r2SCAN+rVV10 with HSE06 band edges run on monoclinic SiSeS (#14), N(Se), growth conditions most conducive to defect formation (remark: further charges may be stable) finished: formation energy with Fermi level at valence band top (charge 0) = 2.39 eV, formation energy with Fermi level at valence band top (charge -1) = 3.49 eV
r2SCAN with HSE06 band edges run on gamma-Y2Si2O7 (P21/c), F on O's site, site 4e at 0.29 0.55 0.14, in the growth that favours it most (remark: further charges may be stable) finished: formation energy with Fermi level at valence band top (charge +1) = -2.98 eV, formation energy with Fermi level at valence band top (charge 0) = 2.33 eV, formation energy with Fermi level at valence band top (charge -1) = 6.74 eV
r2SCAN+rVV10 with HSE06 band edges run on orthorhombic LiNb6Cl19 (#51), Se(Cl), 4j site at (0.15, 0.5, 0.93), most favorable growth conditions for the defect finished: formation energy with Fermi level at valence band top (charge +1) = 0.18 eV, formation energy with Fermi level at valence band top (charge 0) = 0.40 eV, formation energy with Fermi level at valence band top (charge -1) = 1.53 eV
r2SCAN+rVV10 with HSE06 band edges run on orthorhombic K3NbSe4 (#62), H(i), growth conditions most conducive to defect formation finished: formation energy with Fermi level at valence band top (charge +1) = 0.45 eV, formation energy with Fermi level at valence band top (charge 0) = 2.18 eV, formation energy with Fermi level at valence band top (charge -1) = 3.61 eV
r2SCAN+rVV10 with HSE06 band edges run on monoclinic CaAcAgTe3 (#11), F(Te), Wyckoff 2e, fractional coordinates (0.57, 0.25, 0.34), defect formation energy minimized over allowed chemical potentials finished: formation energy with Fermi level at valence band top (charge +1) = 1.10 eV, formation energy with Fermi level at valence band top (charge 0) = 2.55 eV
r2SCAN with HSE06 band edges run on α-lithium orthoborate, Ce(Li), Wyckoff 4e, fractional coordinates (0.01, 0.23, 0.48), defect formation energy minimized over allowed chemical potentials (remark: further charges may be stable) finished: formation energy with Fermi level at valence band top (charge -3) = 24.93 eV
r2SCAN with HSE06 band edges run on BaAg2O2 (I41/amd), Ag vacancy, in equilibrium with the phases into which the crystal would decompose finished: formation energy with Fermi level at valence band top (charge +1) = 1.40 eV, formation energy with Fermi level at valence band top (charge 0) = 1.59 eV, formation energy with Fermi level at valence band top (charge -1) = 2.06 eV
r2SCAN with HSE06 band edges run on orthorhombic Mg2InPN4 (#31), In(i), chemical potentials set by the host's decomposition products (remark: further charges may be stable) finished: formation energy with Fermi level at valence band top (charge +1) = 4.87 eV
r2SCAN+rVV10 with HSE06 band edges run on Mg2HgTe3 (Cc), Te vacancy, site 4a at 0.37 0.09 0.12, in the growth that favours it most (remark: further charges may be stable) finished: formation energy with Fermi level at valence band top (charge +2) = 0.27 eV, formation energy with Fermi level at valence band top (charge 0) = 1.92 eV
r2SCAN with HSE06 band edges run on tetragonal Zn4BeS5 (#119), Li(Be), growth conditions most conducive to defect formation (remark: further charges may be stable) finished: formation energy with Fermi level at valence band top (charge +1) = 1.22 eV, formation energy with Fermi level at valence band top (charge 0) = 0.96 eV, formation energy with Fermi level at valence band top (charge -1) = 1.18 eV
r2SCAN with HSE06 band edges run on monoclinic LaTa3O9 (#12), V(Ta), 4i, frac. coords. 0.42 0 0.26, growth conditions minimizing the defect's E_form (remark: further charges may be stable) finished: formation energy with Fermi level at valence band top (charge -3) = 13.02 eV, formation energy with Fermi level at valence band top (charge -4) = 14.54 eV, formation energy with Fermi level at valence band top (charge -5) = 15.60 eV
r2SCAN with HSE06 band edges run on orthorhombic PtGeSe (#29), H(i), growth conditions most conducive to defect formation finished: formation energy with Fermi level at valence band top (charge +1) = 1.07 eV, formation energy with Fermi level at valence band top (charge 0) = 1.92 eV
r2SCAN with HSE06 band edges run on parawollastonite (calcium metasilicate) (#14), Cl(O), Wyckoff 4e, fractional coordinates (0.24, 0.63, 0.01), defect formation energy minimized over allowed chemical potentials finished: formation energy with Fermi level at valence band top (charge +1) = -1.79 eV, formation energy with Fermi level at valence band top (charge 0) = 3.30 eV, formation energy with Fermi level at valence band top (charge -1) = 8.13 eV
r2SCAN with HSE06 band edges run on post-titanite CaGe2O5, V(Ca), growth conditions most conducive to defect formation finished: formation energy with Fermi level at valence band top (charge -2) = 8.23 eV
r2SCAN with HSE06 band edges run on rutile germanium dioxide (#136), Ga(Ge), growth conditions most conducive to defect formation (remark: further charges may be stable) finished: formation energy with Fermi level at valence band top (charge 0) = 1.91 eV, formation energy with Fermi level at valence band top (charge -1) = 2.57 eV
r2SCAN with HSE06 band edges run on monoclinic BaCa(CO3)2 (barium calcium carbonate) (#11), Tb(Ca), growth conditions most conducive to defect formation finished: formation energy with Fermi level at valence band top (charge +1) = -2.72 eV, formation energy with Fermi level at valence band top (charge 0) = 2.40 eV, formation energy with Fermi level at valence band top (charge -1) = 7.17 eV, formation energy with Fermi level at valence band top (charge -2) = 12.88 eV, formation energy with Fermi level at valence band top (charge -3) = 18.87 eV